Simulation summary

formula & space group & theory & result \\
\hline
BaCu4TiO(PO4)4 & P4212 & r2SCAN+U & shear elastic modulus 41 GPa; Young's modulus 104 GPa \\
orthorhombic CsRb₃Cu₂O₄ & Amm2, #38 & PBEsol+U & D(E) averaged from about 0.2 eV below to about 0.2 eV above EF 0.734 states/eV per atom; spin polarization P close to the Fermi level -99.98 %; largest atomic spin magnetic moment 0.306 μB \\
CaZnF₄(001) on a CaTiO₃(010) substrate & - & r2SCAN+rVV10 with HSE06 band edges & valence band offset ΔEv (positive if lower in CaTiO₃) -2.83 eV; conduction band offset ΔEc (positive if lower in CaTiO₃) 1.07 eV \\
hexagonal Ti₄CuC₃ & P6₃/mmc, #194 & r2SCAN & intensity reflection coefficient at 450 nm 47 %; intensity reflection coefficient at 550 nm 47 %; intensity reflection coefficient at 633 nm 50 %; intensity reflection coefficient at 650 nm 50 % \\
hexagonal TaAl₅ & P6₃22, #182 & r2SCAN & (ρλ)_max (worst transport axis) 18.2 ×10⁻¹⁶ Ω m² \\
CdZnS2 & P-4m2 & r2SCAN & 298 K rms displacement ⟨u_c²⟩^(1/2) of cadmium atoms 0.118 Å; r.m.s. amplitude of thermal vibration of Cd transverse to the c-axis at T = 298 K 0.123 Å; 298 K rms displacement ⟨u_c²⟩^(1/2) of zinc atoms 0.115 Å; r.m.s. amplitude of thermal vibration of Zn transverse to the c-axis at T = 298 K 0.114 Å; 298 K rms displacement ⟨u_c²⟩^(1/2) of sulfur atoms 0.104 Å; r.m.s. amplitude of thermal vibration of S transverse to the c-axis at T = 298 K 0.104 Å \\
cubic ScMgZrZn & F-43m, #216 & r2SCAN & n(Sc 3d) per atom summed over filled states 2.1; scandium 3d band centre (filled states only, Fermi level at zero) -1.25 eV; n(Zr 4d) per atom summed over filled states 3.7; zirconium 4d band centre (filled states only, Fermi level at zero) -1.41 eV; n(Zn 3d) per atom summed over filled states 9.9; zinc 3d band centre (filled states only, Fermi level at zero) -6.95 eV \\
rhombohedral MgMnHf₂O₆ & R3, #146 & r2SCAN+U & formation energy from the elements -3.30 eV per atom \\